Calculated properties

| compound | case | theory | remark | result |
|---|---|---|---|---|
| Li2CeN2 (0001) (P-3m1)/InSe (0001) (R3m) heterojunction | - | r2SCAN+rVV10 with HSE06 band edges | - | valence-band offset (Li2CeN2 minus InSe) 0.90 eV; conduction-band offset (Li2CeN2 minus InSe) 2.45 eV |
| amorphous O-Ta (28.6 at.% Ta, balance O) | S_O center | HSE06 | this method missed its lab check; a learned potential made the glass; only 3 of 6 sites gave a value | σ[ε_vert(+1→+2) − E_VBM] over sites 0.22 eV |